First-principles data

MgZnW2N4 (P-3m1) by r2SCAN meta-GGA → E_above_hull 66 meV per atom, cohesive energy 5.48 eV/atom, D_calc 10.75 g/cm3, SOC-corrected formation energy -0.678 eV/atom
orthorhombic AgScSnS₄ (Imma) by r2SCAN meta-GGA → hole mass along the b-axis 0.40 m0, hole effective mass along the c axis 1.2 m0, a-axis hole effective mass 2.8 m0
ZnRhF6 (R-3) by r2SCAN meta-GGA → E_form -2.05 eV/atom
tetragonal USnS (P4/nmm) by GGA-PBEsol → E_form -0.85 eV/atom